Calculated properties

Crystal & Symmetry & Theory & Calculated E$_{onset}$ − E$_{g}$ [eV] & Direct absorption onset at α = 10 μm⁻¹ [eV] & Direct optical absorption coefficient α at λ = 589 nm [per μm] & Theoretical maximum power conversion efficiency of a 0.5 μm thick solar cell from direct absorption [%] \\
\hline
Na$_{2}$TeI$_{6}$ & R$\bar{3}$, No. 148 & r2SCAN+rVV10 shifted to the HSE06 gap & 0.10 & 2.72 & 0.00 & 8.8 \\